Computed values

Q: What does r²SCAN+U give for SrGeMoO5 (space group #15)?
A: The cell volume is 430.1 Å³ and the number of atoms in the cell is 32.

Task: estimate the r2SCAN result for Nb12SnGe3 (space group Fm-3).
Answer: conventional cell volume 1117 Å³ and number of formula units Z 4

Task: estimate the r²SCAN+D4 result for Ac2GeTe7 (space group #35).
Answer: volume of the unit cell 669.2 Å³, number of formula units Z 2 and volume per atom 33.46 Å³

Q: What does r2SCAN give for VWPd2 intermetallic (space group #65)?
A: The cell volume V is 116.2 Å³ and the number of atoms in the cell is 8.

Q: What does r²SCAN+rVV10 give for CsHO (space group #62)?
A: The unit cell volume (12 atoms) is 213.8 Å³ and the volume per atom is 17.82 Å³.

Q: What does r2SCAN give for NbWMo intermetallic (space group #156)?
A: The unit cell volume (3 atoms) is 49.26 Å³.

Task: estimate the AM05 result for the cobalt nickel germanide Co2NiGe2 (space group #160).
Answer: unit cell volume (hexagonal axes) 174.6 Å³ and number of formula units Z 3

Task: estimate the r2SCAN result for NbGa2 (space group I41/amd).
Answer: unit cell volume 386.2 Å³ and number of atoms in the cell 24